Computed values

Compound, Method, Reflectance (450 nm) [%], Reflectance (550 nm) [%], Reflectance (633 nm) [%], Reflectance (650 nm) [%]
L12 Pd3Fe, r²SCAN, 65, 67, 68, 68